* LiH4WNS4 in I-4: G0W0+BSE binding energy of the first direct exciton 1.150 eV, energy of the lowest optically active exciton 3.091 eV, RI at 589 nm (incl. excitons) 2.196
* half-Heusler TiIrAs, +0.5% equibiaxial strain in (001): PBE0 calculated bandgap 2.18 eV
* InAlN2 in I-42d, C on N's site: HSE06 hybrid DFT (remark: further charges may be stable) transition level ε(3+/0) measured from the VBM 0.55 eV, transition level ε(3+/0) measured down from the CBM 1.98 eV, transition level ε(0/-) measured from the VBM 1.32 eV, transition level ε(0/-) measured down from the CBM 1.22 eV
* Cm2Se2S in Cmcm: r2SCAN+rVV10 E_above_hull 14 meV per atom, cohesive energy 5.48 eV/atom, ρ 8.80 g/cm³, M_tot 0.00 μB per formula unit, DFT+SOC formation energy -2.104 eV/atom